aluminum antimonide, Si_Al defect, at the chemical potential limit most favorable to the defect; r2SCAN+rVV10 with HSE06 band edges; defect formation energy at the valence band maximum (q = +1) 0.04 eV; defect formation energy at the valence band maximum (q = -1) 2.95 eV; defect formation energy at the valence band maximum (q = -2) 5.04 eV
intermetallic NbAu₄ (I4/m, tetragonal), uniaxial [001] strain of -1.6%; r2SCAN meta-GGA; lattice parameter a 6.453 Å; unit-cell parameter c 4.170 Å; D_calc 16.84 g/cm³; average nearest-neighbor distance 2.864 Å; shortest Au nearest-neighbour distance 2.863 Å; longest Au–neighbour distance in the first coordination sphere 2.966 Å
Bi2Sb2Se3 (R-3m); vdW-DF-C09; ΔE_f -0.3 eV/atom
intermetallic Y₂NiAu₃Al₄ (P-4m2, tetragonal); r2SCAN meta-GGA; ε_2 at 0.5 eV excluding the intraband (Drude) term 59; ε_2 at 0.75 eV excluding the intraband (Drude) term 43; ε_2 at 1 eV excluding the intraband (Drude) term 24; ε_2 at 1.25 eV excluding the intraband (Drude) term 19; ε_2 at 1.5 eV excluding the intraband (Drude) term 16; ε_2 at 2 eV excluding the intraband (Drude) term 10
Ag3PSe4 (P-43n); r2SCAN meta-GGA; convex hull distance ΔE_hull 31 meV atom⁻¹; cohesive energy 2.90 eV/atom; D_calc 5.82 g/cm³
iron gallium iridium oxide FeGaIrO₆ (P-31c, trigonal), 600 K; r2SCAN+U; κ_L along a 3.2 W m-1 K-1; κ_L along b 3.2 W m-1 K-1; lattice thermal conductivity along [001] 2.8 W m-1 K-1
Ga₃TeSe₂ (Cm, monoclinic), biaxial ε_∥ = -0.5%, (001) plane; PET-OMAD-S+D3(BJ) (machine-learned potential); lowest optical phonon frequency at Γ (imaginary shown as negative) 43.52 cm^-1
intermetallic ZrSn₆ (Fm-3m, cubic); HSE06 hybrid DFT (remark: doubtful: it includes the strain energy of another functional's geometry); ΔE_f 0.0 eV/atom
intermetallic Mg₃Sn₇ (C2/m, monoclinic); r2SCAN meta-GGA; elastic tensor component C11 64.1 GPa; elastic tensor component C12 48.2 GPa; elastic tensor component C13 40.2 GPa; elastic tensor component C22 55.5 GPa; elastic tensor component C23 49.7 GPa; elastic tensor component C33 57.9 GPa
rubidium neptunium plutonium selenide Rb₂Np₂PuSe₆ (C2/m, monoclinic); r2SCAN+rVV10; plutonium 5f occupation number per atom 5.2; plutonium 5f band centre (filled states only, Fermi level at zero) -1.29 eV; selenium 4p occupation number per atom 4.6; selenium 4p band centre (filled states only, Fermi level at zero) -2.49 eV
intermetallic ThRhSn (P-62m, hexagonal); r2SCAN meta-GGA; average interband ε₂ between 800 and 2500 nm 21
barium gold zinc germanide Ba₂Au₄Zn₃Ge (P-4m2, tetragonal); r2SCAN meta-GGA; ε_2 at 3 eV excluding the intraband (Drude) term 5.6; ε_2 at 5 eV excluding the intraband (Drude) term 5.5